compound & symmetry & measured & functional & result \\
\hline
C$_{14}$H$_{13}$N$_3$O$_8$ & #2 & - & HSE & computed minimum direct energy gap 2.45 eV; computed SOC-corrected band gap 2.43 eV \\
dilithium tartrate & #14 & - & HSE & computed minimum direct energy gap 5.71 eV; computed SOC-corrected band gap 5.71 eV \\
C$_{15}$H$_{10}$O$_6$Zn & #13 & - & HSE & computed minimum direct energy gap 3.53 eV; computed SOC-corrected band gap 3.53 eV \\
WRb$_3$I$_2$F$_6$ & #12 & - & HSE & computed minimum direct energy gap 2.19 eV \\
BeBa$_2$N$_2$ & #139 & - & HSE & computed minimum direct energy gap 1.71 eV; computed SOC-corrected band gap 1.69 eV \\
Cs3Mn2O4 & P21/c & - & HSE & computed minimum direct energy gap 2.70 eV \\
PTeCl9 & Ima2 & - & r²SCAN+rVV10 & computed minimum direct energy gap 2.25 eV; computed SOC-corrected band gap 2.21 eV \\
AlRb$_3$O$_3$ & #12 & - & GW (G0W0@r²SCAN) & computed minimum direct energy gap 5.43 eV; quasiparticle residue at the top of the valence band 0.77; quasi-particle pole strength at the conduction band bottom 0.86; computed SOC-corrected band gap 5.43 eV; computed SOC-corrected minimum direct gap 5.43 eV \\
indium sulphide & #148 & In2S3 (β, I41/amd): smallest direct gap = 2.03 eV (300 K, optical), band gap = 2.0 eV & HSE & computed minimum direct energy gap 1.56 eV; computed SOC-corrected band gap 1.41 eV \\
La2(SeO3)2(SeO4) & C2/c & - & r²SCAN & computed minimum direct energy gap 4.31 eV \\
Cs$_2$PtC$_2$O$_6$ & #12 & - & HSE & computed minimum direct energy gap 3.19 eV; computed SOC-corrected band gap 3.23 eV; computed SOC-corrected minimum direct gap 3.24 eV \\
Ac$_2$TlNaTe$_4$ & #10 & - & HSE & computed minimum direct energy gap 2.15 eV; computed SOC-corrected band gap 1.66 eV; computed SOC-corrected minimum direct gap 2.04 eV \\